When SrLaFeTiBN3 in #129 is calculated with DFT (PBEsol), the shear modulus is 40 GPa and the Young's modulus is 110 GPa.
When NbRh5Zn2 in #139 is calculated with DFT (r2SCAN), the shear modulus is 111 GPa, the Young's modulus is 285 GPa, the Poisson ratio is 0.29, the density is 11 g/cm³, the hydrostatic bulk modulus is 227 GPa and the universal anisotropy index is 0.80.
When Y8BiSb5 in #82 is calculated with r²SCAN+rVV10, the shear modulus is 35.2 GPa, the Young's modulus is 90.2 GPa, the Poisson ratio is 0.28, the density is 6.48 g/cm³, the hydrostatic bulk modulus is 68.7 GPa and the universal anisotropy index is 0.31.
When MoPt8 in #139 is calculated with DFT (r2SCAN), the shear modulus is 86 GPa and the Young's modulus is 233 GPa.
When KLiMgS2 in I-4m2 is calculated with DFT (r2SCAN), the shear modulus is 12.3 GPa, the Young's modulus is 32.2 GPa, the Poisson ratio is 0.31, the density is 2.01 g/cm³, the hydrostatic bulk modulus is 27.8 GPa and the universal anisotropy index is 6.3.
We ran r²SCAN+rVV10 on NaLiTe in #62 and found that its shear modulus is 17.4 GPa, its Young's modulus is 43.0 GPa, its Poisson ratio is 0.23, its density is 3.62 g/cm³, its hydrostatic bulk modulus is 26.6 GPa and its universal anisotropy index is 0.16.
We ran DFT (r2SCAN) on Ti2Pt2Cu2ZnAl in P-4m2 and found that its shear modulus is 39.1 GPa, its Young's modulus is 109 GPa, its Poisson ratio is 0.40, its density is 10.3 g/cm³, its hydrostatic bulk modulus is 177 GPa and its universal anisotropy index is 6.1.
When cubic perovskite lanthanum titanium trioxide is calculated with DFT (r2SCAN), the shear modulus is 71 GPa and the Young's modulus is 190 GPa.